formula; space group; functional; elastic constant C11 [GPa]; elastic constant C12 [GPa]; elastic constant C13 [GPa]; elastic constant C33 [GPa]; elastic constant C44 [GPa]; elastic constant C66 [GPa]
LaPtGa6; P4/mmm; r2SCAN meta-GGA; 144; 60.0; 73.1; 147; 37.3; 27.7